Simulation summary

r²SCAN predicts that RbMnOF (Cc) has a cell volume of 292.6 Å³, a number of atoms in the cell of 16 and a volume per atom of 18.29 Å³.